Zn3In2S6 (zinc indium sulfide) [P3m1]; optB86b-vdW; conventional cell volume: 237.8 Å³; number of formula units Z: 1
Ru-Ni-Cu compound Ru5NiCu4 [P3m1]; DFT (PBEsol); conventional cell volume (Z = 1): 125.2 Å³
Ta-Mo compound Ta6Mo [I4/mmm]; DFT (PBEsol); conventional cell volume: 241.9 Å³; number of formula units Z: 2
Ta2Sn3Te10 [P-3m1]; rev-vdW-DF2; conventional cell volume (Z = 1): 448.4 Å³; volume per atom: 29.89 Å³